Calculated properties

We ran r²SCAN on Ga3Co3MoTi [P-4m2, No. 115] and found that its volume of the unit cell is 103.1 Å³ and its number of atoms in the cell is 8.

We ran GGA-PBEsol on fluoroperovskite CaCsF3 and found that its cell volume (5 atoms) is 90.98 Å³.

When anatase-type SnO2 is calculated with PBE+D3, the conventional cell volume (12 atoms) is 168.5 Å³ and the volume per atom is 14.04 Å³.

When Fe2CoPt [I-4m2] is calculated with SevenNet-l3i5 (machine-learned potential), the unit cell volume (8 atoms) is 99.70 Å³.

We ran r²SCAN on MgSrCa2 [Cmmm, No. 65] and found that its volume of the unit cell is 324.1 Å³ and its number of atoms in the cell is 8.

When SnTlK3S4 [P-43n, No. 218] is calculated with r2SCAN+rVV10, the unit-cell volume (72 atoms) is 2167 Å³ and the volume per atom is 30.10 Å³.

When ScRhH6 [R-3m] is calculated with r²SCAN, the volume of the unit cell (hexagonal axes, Z = 3) is 175.5 Å³.

We ran r2SCAN-L on Ga3PdSr [I4mm, No. 107] and found that its cell volume (10 atoms) is 207.1 Å³ and its volume per atom is 20.71 Å³.

We ran r²SCAN on Sn2NiLi2 [I41/amd, No. 141] and found that its unit cell volume (20 atoms) is 359.2 Å³.

When GaSc3C [Pm-3m, No. 221] is calculated with r²SCAN, the unit cell volume (5 atoms) is 89.10 Å³ and the volume per atom is 17.82 Å³.

We ran optB88-vdW on tetragonal InAgS2 and found that its unit cell volume (16 atoms) is 407.5 Å³.

We ran MACE-MPA-0 (machine-learned potential) on Sn4Ni3 [C2/m, No. 12] and found that its volume of the conventional unit cell is 256.3 Å³, its number of atoms in the cell is 14 and its volume per atom is 18.31 Å³.